Computed values

Al8C3N4 [R-3m, rhombohedral] by DFT (r2SCAN) -> 50 K vibrational entropy 3 J/(mol K), 100 K vibrational entropy 20 J/(mol K), 200 K vibrational entropy 92 J/(mol K), 298 K vibrational entropy 172 J/(mol K), 600 K vibrational entropy 375 J/(mol K), 1000 K vibrational entropy 550 J/(mol K)
A15 Ti3Ir [Pm-3n, cubic] by DFT (r2SCAN) -> 50 K vibrational entropy 14.0 J/(mol K), 100 K vibrational entropy 45.2 J/(mol K), 200 K vibrational entropy 98.4 J/(mol K), 298 K vibrational entropy 134.4 J/(mol K), 600 K vibrational entropy 202.0 J/(mol K), 1000 K vibrational entropy 252.4 J/(mol K)
LaAu3(CN)6·3H2O [P6_3/mcm, hexagonal] by r2SCAN+rVV10 -> 50 K vibrational entropy 85 J/(mol K), 100 K vibrational entropy 198 J/(mol K), 200 K vibrational entropy 395 J/(mol K), 298 K vibrational entropy 550 J/(mol K), 600 K vibrational entropy 870 J/(mol K), 1000 K vibrational entropy 1132 J/(mol K)
CsTlY2S4 [P-6m2] by r2SCAN+rVV10 -> 50 K vibrational entropy 47.2 J/(mol K), 100 K vibrational entropy 115.2 J/(mol K), 200 K vibrational entropy 222.4 J/(mol K), 298 K vibrational entropy 295.2 J/(mol K), 600 K vibrational entropy 430.4 J/(mol K), 1000 K vibrational entropy 532.0 J/(mol K)